First-principles data

We ran r2SCAN+rVV10 on ZnIn2SeS2 (space group P3m1) (remark: or more) and found that its largest principal effective mass of holes is 50 m_0.
When lanthanum silver titanium oxide (LaAgTi2O6) (space group Fm-3m, no. 225) is calculated with r²SCAN, the largest principal effective mass of holes is 2.21 m_0, the separation ΔE between the top valence band and the next lower band at the hole band edge is 0.22 eV, the closest approach in energy of the next band to the lowest conduction band in the vicinity of the CBM is 0.00 eV and the minimum splitting between the top two valence bands near the VBM is 0.15 eV.
We ran r²SCAN on thallium tantalum oxide (Tl5TaO5) (space group Cmc21, no. 36) and found that its largest principal effective mass of holes is 1.61 m_0, its separation ΔE between the top valence band and the next lower band at the hole band edge is 0.29 eV, its closest approach in energy of the next band to the lowest conduction band in the vicinity of the CBM is 0.30 eV, its minimum splitting between the top two valence bands near the VBM is 0.07 eV, its splitting between the spin-up and spin-down conduction band minima is 0.00 eV and its abs(E_v↑ − E_v↓) is 0.00 eV.
We ran r2SCAN+rVV10 on antimony telluride iodide (SbTeI) (space group F-43m, no. 216) and found that its largest principal effective mass of holes is 2.28 m_0, its separation ΔE between the top valence band and the next lower band at the hole band edge is 0.33 eV, its closest approach in energy of the next band to the lowest conduction band in the vicinity of the CBM is 0.55 eV, its minimum splitting between the top two valence bands near the VBM is 0.00 eV, its maximum electron or hole effective mass over all directions is 2.28 m_0 and its DOS effective mass (electron or hole, whichever is larger) is 12.24 m_0.
We ran r²SCAN on Mo2TeSe3 (space group P3m1) and found that its largest principal effective mass of holes is 8.16 m_0, its separation ΔE between the top valence band and the next lower band at the hole band edge is 0.82 eV, its closest approach in energy of the next band to the lowest conduction band in the vicinity of the CBM is 0.44 eV, its minimum splitting between the top two valence bands near the VBM is 0.38 eV and its average in-plane hole effective mass (r2SCAN) is 0.98 m_0.
We ran r²SCAN on InSnSeCl (space group Pmn21, no. 31) and found that its largest principal effective mass of holes is 11.25 m_0, its hole DOS mass is 1.15 m_0, its separation ΔE between the top valence band and the next lower band at the hole band edge is 0.28 eV and its minimum splitting between the top two valence bands near the VBM is 0.00 eV.
When SnOBr2 (space group Immm, no. 71) is calculated with r2SCAN+rVV10, the largest principal effective mass of holes is 3.008 m_0, the separation ΔE between the top valence band and the next lower band at the hole band edge is 0.68 eV and the average in-plane m_e* is 0.25 m_0.
When chalcopyrite copper iron disulfide is calculated with r2SCAN+rVV10, the largest principal effective mass of holes is 2.45 m_0, the separation ΔE between the top valence band and the next lower band at the hole band edge is 0.07 eV, the closest approach in energy of the next band to the lowest conduction band in the vicinity of the CBM is 0.14 eV and the minimum splitting between the top two valence bands near the VBM is 0.00 eV.